Simulation summary

r2SCAN+rVV10 with HSE06 band edges predicts that rubidium oxide (111) grown on rubidium fluoride (100) has a valence band offset ΔE<sub>v</sub> (positive if lower in RbF) of 4.77 eV and a conduction band offset ΔE<sub>c</sub> (positive if lower in RbF) of -0.230 eV.
r2SCAN+rVV10 with HSE06 band edges gives AlGaAs<sub>2</sub>(112) [zincblende (110)] grown on lutetium oxide (110) a valence band offset ΔE<sub>v</sub> (positive if lower in Lu<sub>2</sub>O<sub>3</sub>) of 1.65 eV and a conduction band offset ΔE<sub>c</sub> (positive if lower in Lu<sub>2</sub>O<sub>3</sub>) of -2.31 eV.
r2SCAN+rVV10 with HSE06 band edges gives lithium iodide (110) grown on beryllium sulfide (110) a valence band offset ΔE<sub>v</sub> (positive if lower in BeS) of 0.453 eV and a conduction band offset ΔE<sub>c</sub> (positive if lower in BeS) of 1.34 eV.
r2SCAN+rVV10 with HSE06 band edges gives R-3 ZnPtF6(01-12) on P63/mmc WS2(0001) a valence band offset ΔE<sub>v</sub> (positive if lower in WS<sub>2</sub>) of -3.56 eV and a conduction band offset ΔE<sub>c</sub> (positive if lower in WS<sub>2</sub>) of -0.801 eV.
r2SCAN+rVV10 with HSE06 band edges gives ceria(111) grown on osmium diantimonide (010) a valence band offset ΔE<sub>v</sub> (positive if lower in OsSb<sub>2</sub>) of -1.81 eV and a conduction band offset ΔE<sub>c</sub> (positive if lower in OsSb<sub>2</sub>) of 0.78 eV.